At the DFT-r2SCAN level, La2FeCoGe2C (Cm) shows a plasma frequency of 1.54 eV, a rms Fermi velocity of 2.33 ×10⁵ m/s, a resistivity times mean free path of 51.6 ×10⁻¹⁶ Ω m², a lowest plasma frequency of 1.23 eV, a highest plasma frequency of 1.83 eV and a resistivity times mean free path along best axis of 39.3 ×10⁻¹⁶ Ω m².
At the PBEsol+DMFT level, rock salt niobium(IV) carbide (Fm-3m) shows a largest lasting moment of a d shell in the paramagnet of 0.060 μB, a largest instantaneous moment of a d shell of 1.654 μB and a mass enhancement of the quasiparticles of 1.058.
At the DFT-HSE06 level, Cs2ZnTeS (P2_1/m) shows a calculated band gap of 2.59 eV.
According to DFT-r2SCAN, Ag5Sb (C2/m) has a calculated band gap with spin-orbit coupling of 0.00 eV.
At the DFT-r2SCAN level, LaRuSi (P4/nmm) shows a superconducting gap of 0.14 meV, a gap spread of 48 %, a London penetration depth of 69 nm, a coherence length of 360 nm, a Sommerfeld coefficient with phonon enhancement of 8.3 mJ/(K² mol of formula units) and a states of both spins at Fermi level of 0.77 per eV per atom.
According to r2SCAN+rVV10, C12H12NO2P (P2_1) has a mean electron effective mass of 6.70 m_e.
According to BEEF-vdW, a sheet of HfPtSe2Te2 (Cm) (1 layer) (remark: doubtful) has a surface ionization energy of 5.16 eV.
According to DFT-r2SCAN, Zr4IrC2 (Cmcm) has a field gradient Vzz (C) of 0.16 ×10²¹ V/m².
At the r2SCAN+rVV10 level, WO2Cl2 (Pmc21) (-3% biaxial strain in the (100) plane) shows a lowest optical phonon at the zone centre (negative if imaginary) of 39.92 cm⁻¹.
At the r2SCAN+rVV10 level, CaInSn2Te4 (P2/m) shows a volume of 31.6 Å³/atom.
At the DFT-r2SCAN level, BaIrPdGa2 (P4/nmm) shows a mean Bader basin volume (Ba) of 23.8 Å³, a mean Bader basin volume (Ir) of 26.7 Å³, a mean Bader basin volume (Pd) of 21.4 Å³ and a mean Bader basin volume (Ga) of 15.5 Å³.
At the DFT-r2SCAN level, the Pu3Al (211) surface (Pm-3m) shows a work function of 2.97 eV.
At the BEEF-vdW level, Zr4Au3In (P4/mmm) shows a calculated band gap of 0.00 eV.
At the r2SCAN+U level, Bi2NiO6 (P4_2/mnm) (at 600 K) shows a lattice thermal conductivity (a) of 4.9 W/(m K), a lattice thermal conductivity (b) of 4.9 W/(m K) and a lattice thermal conductivity (c) of 5.1 W/(m K).
At the DFT-PBEsol level, TaWCN (Pm) shows a lowest optical phonon at the zone centre (negative if imaginary) of 169.4 cm⁻¹.
At the HISS level, the (001) surface plane of lithia (Li2O) (P4_2/mnm) (12.2 Å film) (remark: doubtful: it includes the strain energy of another functional's geometry) shows a surface energy of 1.29 J/m2.
At the DFT-HSE06 level, a substitutional phosphorus impurity at the selenium site in barium triselenide (BaSe3) (P-42_1m) (site 2c at 0 0.5 0.17) shows a transition level above valence band (+1/0) of 0.17 eV, a transition level below conduction band (+1/0) of 1.75 eV, a transition level above valence band (0/-1) of 0.92 eV and a transition level below conduction band (0/-1) of 0.99 eV.
At the r2SCAN+U level, Li6CuB4O10 (P-1) shows a mean Bader basin volume (Li) of 3.0 Å³, a mean Bader basin volume (Cu) of 10.3 Å³, a mean Bader basin volume (B) of 1.6 Å³ and a mean Bader basin volume (O) of 16.3 Å³.
At the DFT-r2SCAN level, Mg2Rh4Pt2B (I4/mmm) shows a volume of 14.0 Å³/atom.
At the r2SCAN+U level, TlIn2NpBr6 (R3) shows a sizes of spin moments (with spin-orbit coupling, Np) of 3.64 μB and a net spin moment (with spin-orbit coupling) of 3.88 μB per formula unit.
According to DFT-r2SCAN, Ta4FeGa (P4/mcc) has a resistivity times mean free path along worst axis of 34.2 ×10⁻¹⁶ Ω m².
At the r2SCAN+rVV10 level, orpiment (As2S3) (P21/c) shows a rms displacement along one axis at 298 K (As) of 0.125 Å and a rms displacement along one axis at 298 K (S) of 0.134 Å.
According to r2SCAN with HSE06 band edges, Mg on Y's site in A-type Y2O3 (P-3m1) (remark: further charges may be stable) has a zero phonon line (electron capture at charge 0) of 4.73 eV, a relaxation energy (electron capture at charge 0) of 1.43 eV, a mean phonon energy (electron capture at charge 0) of 46 meV, a lower bound on the Huang Rhys factor (electron capture at charge 0) of 31.2, a classical barrier to nonradiative capture (electron capture at charge 0) of 1.92 eV and an emission peak if radiative (electron capture at charge 0) of 3.31 eV.
At the r2SCAN with HSE06 band edges level, a substitutional phosphorus impurity at the silicon site in BaGa2Si2O8 (C2/c) (site 8f at 0.08 0.36 0.52, in the growth that favours it most) shows a formation energy with Fermi level in mid gap of -0.57 eV.
At the DFT-r2SCAN level, TiV4Mo3 (P4/mmm) shows a unscreened plasma energy of free electrons of 6.42 eV, a lowest plasmon of 10.82 eV, a plasmonic quality −ε1/ε2 at 633 nm of 0.01, a sunlight absorbed by an opaque piece of 35 %, a daylight through a 10 nm film of 16 % and a width of hyperbolic range of 0.00 eV.
At the DFT-r2SCAN level, MoGa3 (C2/m) shows a resistivity times mean free path along worst axis of 898 ×10⁻¹⁶ Ω m².
At the DFT-r2SCAN level, LaRuAl3 (P6_3/mmc) shows a mean Bader charge (La) of 1.25 e, a mean Bader charge (Ru) of -3.87 e and a mean Bader charge (Al) of 0.87 e.
At the DFT-r2SCAN level, Ni2PdAs (Cmcm) shows a states at the Fermi level per eV per atom of its element (Ni 3d) of 0.54, a states at the Fermi level per eV per atom of its element (Pd 4d) of 0.22, a states at the Fermi level per eV per atom of its element (As 4s) of 0.065 and a states at the Fermi level per eV per atom of its element (As 4p) of 0.28.
According to DFT-r2SCAN, V4W (R-3m) has an absorption of a small sphere in water (400 to 700 nm) of 11 μm²/μm³ and an absorption of a small sphere in water (700 to 1350 nm) of 5.3 μm²/μm³.
According to DFT-HSE06, IrPCl2 (P3m1) has a calculated band gap of 3.47 eV.
At the DFT-r2SCAN level, the cubic rubidium cadmium trifluoride (100) surface (Pm-3m) (a half layer of RbF termination above CdF2) shows a surface energy of 0.54 J/m2.
At the AMSET (on r2SCAN's bands) level, ordered CdTe0.25S0.75 (I-42m) (wavelength: 670, thickness: 2500, diameter: 30, bias: 5, gap: HSE06, bands: semilocal) shows a mobility of electrons in the photodiode of 353.7 cm²/(V s) and a mobility of holes in the photodiode of 21.0 cm²/(V s).